{"formula": "MnPdGe2", "sg": "P31m", "xc": "r²SCAN", "unit cell volume (72 atoms) [Å³]": 1242, "volume per atom [Å³]": 17.25}
{"formula": "Ca3V2O7", "sg": "Cmc21", "xc": "r2SCAN+U", "cell volume V [Å³]": 554.4, "number of atoms in the cell": 48}
{"formula": "Mg5In4Al", "sg": "P4/mmm", "xc": "r²SCAN", "cell volume V [Å³]": 219.5, "number of formula units Z": 1}
{"formula": "BaGd2Se3", "sg": "P-3m1", "xc": "r²SCAN", "remark": "not the ground state", "unit-cell volume [Å³]": 167.3, "number of formula units Z": 1, "volume per atom [Å³]": 27.88}
{"formula": "CaRuPd2Ga4", "sg": "R-3m", "xc": "r²SCAN", "cell volume V (hexagonal axes, 24 atoms) [Å³]": 416.4}
{"formula": "Ta2WMoSi8", "sg": "Cmm2", "xc": "LDA", "volume of the conventional unit cell [Å³]": 326.9, "number of formula units Z": 2, "volume per atom [Å³]": 13.62}
{"formula": "RbTlBa2Cl6", "sg": "R3", "xc": "LDA", "cell volume V (hexagonal axes, 30 atoms) [Å³]": 1034}
{"formula": "Mg5O(OH)8", "sg": "P-3m1", "xc": "r2SCAN+rVV10", "cell volume [Å³]": 176.4, "number of atoms in the cell": 22}